## NaLiB$_2$C$_2$ in Pbam, No. 55
r2SCAN meta-GGA results
density: 2.38 g/cm3
formation energy ΔE$_{cp}$ relative to the most competing phases: 111 meV/atom
E$_{coh}$: 5.23 eV atom⁻¹
total DOS at the Fermi energy: 0.08 per eV per atom